Simulation summary

We ran DFT-r2SCAN on YRhCuSi₂ (I4̄m2, #119) and found that its distance to the convex hull is 60 meV atom⁻¹, its crystal binding energy relative to isolated atoms is 5.41 eV atom⁻¹, its DOS at the Fermi level is 0.60 per eV per atom, its bare Sommerfeld coefficient is 7.05 mJ/(mol K²) and its theoretical density is 6.47 g cm⁻³.

We ran DFT-r2SCAN on Zr₄SnC₂P (P6̄m2, #187) and found that its distance to the convex hull is 33 meV atom⁻¹, its crystal binding energy relative to isolated atoms is 6.65 eV atom⁻¹, its DOS at the Fermi level is 0.26 per eV per atom, its bare Sommerfeld coefficient is 4.96 mJ/(mol K²), its theoretical density is 6.58 g cm⁻³ and its formation energy per atom including spin-orbit coupling is -1.070 eV atom⁻¹.

We ran DFT-r2SCAN on Ti₄AuC₂Bi (P6̄m2, #187) and found that its distance to the convex hull is 77 meV atom⁻¹, its crystal binding energy relative to isolated atoms is 5.60 eV atom⁻¹, its DOS at the Fermi level is 0.60 per eV per atom, its bare Sommerfeld coefficient is 11.28 mJ/(mol K²), its theoretical density is 8.69 g cm⁻³ and its formation energy per atom including spin-orbit coupling is -0.640 eV atom⁻¹.

We ran DFT-r2SCAN on Nb₂Fe₅GeB₂ (P4/mbm, #127) and found that its distance to the convex hull is 155 meV atom⁻¹, its crystal binding energy relative to isolated atoms is 5.47 eV atom⁻¹, its DOS at the Fermi level is 0.42 per eV per atom, its bare Sommerfeld coefficient is 9.8 mJ/(mol K²) and its theoretical density is 8.40 g cm⁻³.